{"formula": "CrIrO4", "sg": "Cmmm", "xc": "HSE06 hybrid DFT", "theoretical E_g [eV]": 0.0}
{"formula": "Ba3Mg3Ag8", "sg": "Immm", "xc": "r2SCAN meta-GGA", "maximum ρλ over the transport axes [×10⁻¹⁶ Ω m²]": 28.7}
{"formula": "OsSbS", "sg": "P21/c", "xc": "PET-OMAD-S (machine-learned potential)", "G_Hill [GPa]": 100.5, "Hill-averaged Young's modulus [GPa]": 246.5, "ν_VRH": 0.226, "longitudinal wave velocity of the polycrystalline aggregate [km/s]": 5.229, "transverse sound velocity v_t of the polycrystalline aggregate [km/s]": 3.110, "Θ_D (elastic) [K]": 388.9}
{"formula": "C26H28CdN4O8", "sg": "P-1", "case": "(010) surface, ending in H over half a plane of H, CH, C2ON, CH (out of CH2), H (out of CH2), C, C, C, C, H, half a plane of H, CN and H, from the bulk band edges", "xc": "r2SCAN+rVV10", "surface ionization potential (IP) [eV]": 4.6}
{"formula": "wurtzite AlN", "sg": "P63mc", "case": "Ga on Al's site next to Ti on Al's site", "xc": "HSE06 hybrid DFT", "E_bind (> 0 is attractive) for Ga(Al)^{0} + Ti(Al)^{+} → (Ga(Al)–Ti(Al))^{+} [eV]": 0.02, "E_bind (> 0 is attractive) for Ga(Al)^{0} + Ti(Al)^{0} → (Ga(Al)–Ti(Al))^{0} [eV]": 0.00, "E_bind (> 0 is attractive) for Ga(Al)^{0} + Ti(Al)^{-} → (Ga(Al)–Ti(Al))^{-} [eV]": -0.03}
{"formula": "ZrV6P4", "sg": "P-6m2", "xc": "r2SCAN meta-GGA", "density of states at the Fermi level [per eV per atom]": 0.52}
{"formula": "Ag2BiCuF8", "sg": "P-1", "xc": "r2SCAN meta-GGA", "Ag-projected spin moment magnitude from a calculation with spin-orbit coupling [μB]": 0.30, "Cu-projected spin moment magnitude from a calculation with spin-orbit coupling [μB]": 0.70}
{"formula": "a-Hf0.8P0.2O2.1–GaN interface", "xc": "r2SCAN with hybrid band edges", "remark": "a learned potential made the glass", "barrier height for holes going from the semiconductor to the insulator [eV]": 1.268}